{"formula": "Ni3PtCo3Mn", "sg": "P-4m2", "xc": "MACE-MPA-0 (machine-learned potential)", "volume of the conventional unit cell (8 atoms) [Å³]": 94.41}
{"formula": "La3MgN", "sg": "Pmmm", "xc": "HSE06", "unit cell volume [Å³]": 142.0, "number of formula units Z": 1}
{"formula": "WC-type molybdenum monocarbide", "xc": "BLYP", "volume of the conventional unit cell [Å³]": 21.75, "number of atoms in the cell": 2}
{"formula": "CsPtGa2", "sg": "R-3m", "xc": "r2SCAN+rVV10", "conventional cell volume (hexagonal axes) [Å³]": 324.5, "number of formula units Z": 3, "volume per atom [Å³]": 27.04}